DFT results

compound  symmetry  system  functional  result
AgAl$_{3}$As$_{2}$Te$_{2}$  P$\bar{4}$m2  for T = 300 K  r2SCAN+rVV10  κ$_{L}$ along a in a single 100 nm grain 2.9 W/mK; κ$_{L}$ along b in a single 100 nm grain 2.9 W/mK; intragrain lattice thermal conductivity along c for a grain size of 100 nm 0.61 W/mK
orthorhombic Na$_{2}$PtO$_{2}$ (001) deposited on layered LiNbO$_{2}$ (0001)  -  -  r2SCAN+rVV10  work of separation (WoS) 1.68 J/m^2; smallest cross-interface atomic separation 1.78 Å; interface dipole 0.72 eV
BaFLaS$_{2}$  P4/nmm  (1 0 0) slab, 4.2 Å slab  r2SCAN  surface electron affinity (EA) 2.99 eV
AsAuC$_{2}$V$_{4}$  P$\bar{6}$m2  -  r2SCAN  CIELAB lightness L* 81; CIE 1976 a* coordinate -4; CIE b* 7; CIE 1976 a,b chroma 8
Au$_{2}$Pd$_{6}$Sc  P4$_{2}$/mnm  -  r2SCAN  average Bader volume of Sc 9.7 Å3; average Bader volume of Pd 16.0 Å3; average Bader volume of Au 18.3 Å3
BiLi$_{4}$NiO$_{6}$  C2  -  r2SCAN+U  conduction-band effective mass 4.40 mₑ
Cr$_{2}$HfMnS$_{6}$  R3  -  r2SCAN  spin-orbit-corrected cohesive energy E$_{coh}$ 4.60 eV atom⁻¹
dehydroxylated pyrophyllite (Al$_{2}$O$_{11}$Si$_{4}$)  P$\bar{1}$  Si-on-Al antisite defect  r2SCAN+rVV10 with HSE06 band edges  number of unpaired spins in charge state +1 0.00; number of unpaired spins in charge state 0 1; number of unpaired spins in charge state -1 0.00